aluminum tantalate [I41md] / r2SCAN / C11: 469 GPa / C12: 52.0 GPa / C13: 155 GPa / C33: 502 GPa / C44: 136 GPa / C66: 64.1 GPa